Computed values

HoAlSiO [P4/nmm] (temperature: 300, doping: 20) was studied in scattering in proportion to the density of states in PBEsol with spin-orbit coupling, where its Seebeck coefficient with 10²⁰ electrons per cm³ at 300 K, with scattering in proportion to the density of states equals -55 μV/K and its Seebeck coefficient with 10²⁰ holes per cm³ at 300 K, with scattering in proportion to the density of states equals -19 μV/K.
Within scattering in proportion to the density of states in r2SCAN with spin-orbit coupling, KAsSeS [#8] (temperature: 300, doping: 20) is found to have a Seebeck coefficient with 10²⁰ electrons per cm³ at 300 K, with scattering in proportion to the density of states of -32 μV/K and a Seebeck coefficient with 10²⁰ holes per cm³ at 300 K, with scattering in proportion to the density of states of 54 μV/K.
Within scattering in proportion to the density of states in r2SCAN with spin-orbit coupling, HoAgPF [P4/nmm] (temperature: 300, doping: 20) is found to have a Seebeck coefficient with 10²⁰ electrons per cm³ at 300 K, with scattering in proportion to the density of states of 9 μV/K and a Seebeck coefficient with 10²⁰ holes per cm³ at 300 K, with scattering in proportion to the density of states of 75 μV/K.
Within scattering in proportion to the density of states in r2SCAN with spin-orbit coupling, Nb2BeBP [#187] (temperature: 300, doping: 20) is found to have a Seebeck coefficient with 10²⁰ electrons per cm³ at 300 K, with scattering in proportion to the density of states of -3 μV/K and a Seebeck coefficient with 10²⁰ holes per cm³ at 300 K, with scattering in proportion to the density of states of 5 μV/K.